DFT results

Task: estimate the r²SCAN result for Ca8N2P2TeSe (Amm2) (remark: doubtful: the cell and its end members may not have kept one structure).
Answer: Ca4NPTe–Ca4NPSe mixing energy (Cmcm endmembers as reference) 2.690 meV per atom